Simulation summary

Calculations on K2MoF5 in C2/c, No. 15 with r2SCAN+U yield a cell volume V (Z = 4) of 562.2 Å³.